Computed values

Sn3CoLa (space group Cmmm) was studied in DFT (r2SCAN), where its magnitude of e²qQ/h at the Co site equals 31.6 MHz and its highest Co NQR frequency equals 6.75 MHz.
PdSr4Ba2 (space group P2/m) was studied in DFT (r2SCAN), where its magnitude of e²qQ/h at the Pd site equals 35.8 MHz and its highest Pd NQR frequency equals 9.54 MHz.
Within DFT (r2SCAN), ZnIrZr4 (space group I422) is found to have a magnitude of e²qQ/h at the Zn site of 0.189 MHz and a highest Zn NQR frequency of 0.057 MHz.
Al2Zr3O (space group P4_132) was studied in DFT (r2SCAN), where its magnitude of e²qQ/h at the Al site equals 5.98 MHz, its highest Al NQR frequency equals 1.79 MHz, its electric field gradient V_zz at O equals 0.82 ×10²¹ V/m², its η_Q(O) equals 0.00, its magnitude of e²qQ/h at the O site equals 0.511 MHz and its highest O NQR frequency equals 0.153 MHz.
Within DFT (r2SCAN), InRhRuSc (space group Pmmm) is found to have a magnitude of e²qQ/h at the In site of 111 MHz and a highest In NQR frequency of 17.5 MHz.
Within r2SCAN+rVV10, RbCs2O (space group C2/m) is found to have a magnitude of e²qQ/h at the Rb site of 30.3 MHz, a highest Rb NQR frequency of 15.3 MHz, an electric field gradient V_zz at O of -0.90 ×10²¹ V/m², a η_Q(O) of 0.70, a magnitude of e²qQ/h at the O site of 0.554 MHz and a highest O NQR frequency of 0.154 MHz.
NaMn(SCN)3·3H2O (space group P-3) was studied in r2SCAN+rVV10, where its magnitude of e²qQ/h at the N site equals 1.60 MHz, its highest N NQR frequency equals 1.29 MHz, its electric field gradient V_zz at S equals 20.8 ×10²¹ V/m², its η_Q(S) equals 0.15, its magnitude of e²qQ/h at the S site equals 34.9 MHz and its highest S NQR frequency equals 17.5 MHz.
Within DFT (r2SCAN), α-ZnLi2GeS4 is found to have a magnitude of e²qQ/h at the Ge site of 3.01 MHz and a highest Ge NQR frequency of 0.465 MHz.